First-principles data

| Formula | Space group | Case | Functional | Remark | Result |
|---|---|---|---|---|---|
| Mg₃ZnSeTe₃ | Pmm2, orthorhombic | - | r2SCAN+D4 | - | ε_s 8.1 |
| GaCu₂Sc | P4/mmm, tetragonal | - | PET-OMAD-S (machine-learned potential) | without LO-TO splitting | highest optical phonon frequency at Γ 236 1/cm |
| Sm3Ti3O8Se2 | P21/m | - | r2SCAN+U | - | minimum Ti–O interatomic distance 1.79 Å; minimum Sm–O interatomic distance 2.29 Å; minimum Sm–Se interatomic distance 2.99 Å |
| strontium molybdate(IV) (SrMoO₃) | C2/m, monoclinic | - | r2SCAN+U | - | linear strain along a (%) per 1% increase in volume 0.30; Δb/b (%) per 1% ΔV/V 0.44; percent expansion of the c axis for 1% volume expansion 0.37 |
| AlIr₂Mg₃Y₃ | P-62m, hexagonal | - | r2SCAN | - | D(E_F) with spin-orbit interaction 0.56 per eV per atom; E_coh (SOC) 4.26 eV per atom |
| TeSe₂ | P-3m1, trigonal | p-type conduction | r2SCAN+SOC | The undoped crystal's own electrons and holes change the coefficient by 10 μV/K or more up to 10¹⁹ per cm³ at 300 K, up to 10²⁰ at 600 K and up to 10²⁰ at 900 K, and the second set's often at heavier doping and lower temperature too. Those values hang on the gap, and on giving electrons and holes the same relaxation time. r2SCAN usually makes a gap too narrow. HSE06 gives these bands a gap of 0.15 eV | S at carrier concentration 1e+18 cm⁻³ and T = 900 K 28 μV/K; S at carrier concentration 1e+19 cm⁻³ and T = 900 K 67 μV/K; S at carrier concentration 1e+20 cm⁻³ and T = 900 K 259 μV/K; S at carrier concentration 1e+21 cm⁻³ and T = 900 K 176 μV/K |
| B2 TiRu | Pm-3m | at 600 K | r2SCAN | - | median phonon MFP for thermal transport 28 nm; κ-weighted median phonon speed 2.9 km/s; median relaxation time τ of the heat carriers 9.4 ps |
| AlCu₂Nb | P4/mmm, tetragonal | - | PBEsol | - | bulk modulus K 161 GPa |
| Zn₃CoSr | Pm-3m, cubic | - | r2SCAN | The state that began with all its spins parallel has lost its moments, and lies 37 meV per spin above this order in r2SCAN, which is far less than parallel spins do in the model. So its spins don't follow the model, and none of these values can be relied on | paramagnetic Curie temperature θ_p -250 K |
| Tl₂Al₂O₉P₂ | P-1, triclinic | - | r2SCAN | - | band gap E_g neglecting spin-orbit coupling (r2SCAN) 4.33 eV |
| GaPdBa₂ | R3m, rhombohedral | - | r2SCAN+rVV10 | - | calculated bandgap in the monolayer limit 0.00 eV |
| MgSmNaCl₆ | P-31c, trigonal | - | r2SCAN+rVV10 | - | valence-band hole effective mass within the ab plane 11 m_0; effective mass of holes in the c direction 1.0 m_0 |